DFT results

With DFT-PBEsol, we obtain for hexagonal LiRuAs [P-62m, no. 189] a unit cell volume of 124.8 Å³ and a number of atoms in the cell of 9.
With PBE+U, we obtain for monoclinic Mn2Ti4O9F2 [C2/m, no. 12] a unit cell volume of 424.3 Å³, a number of formula units Z of 2 and a volume per atom of 12.48 Å³.
Calculations on cubic cobalt mononitride [F-43m, no. 216] with DFT-PBEsol yield a unit cell volume (Z = 4) of 73.97 Å³.
With MACE-MPA-0 (machine-learned potential), we obtain for monoclinic Cu3In2ScO6 [C2/m, no. 12] a unit cell volume of 335.3 Å³ and a number of formula units Z of 2.
Calculations on tetragonal K2TeBr4 [I4/mmm, no. 139] with DFT (r2SCAN) yield a unit cell volume of 506.9 Å³ and a number of atoms in the cell of 14.
With DFT-PBEsol, we obtain for body-centered cubic elemental silver a unit cell volume of 33.52 Å³ and a number of atoms in the cell of 2.
Calculations on monoclinic Pt7Ag4 [C2/m, no. 12] with DFT (r2SCAN) yield a unit cell volume of 348.9 Å³ and a number of atoms in the cell of 22.
Calculations on monoclinic Sc10Sb5As3Se2 [Pm, no. 6] with DFT-PBEsol yield a unit cell volume of 441.9 Å³ and a number of formula units Z of 1.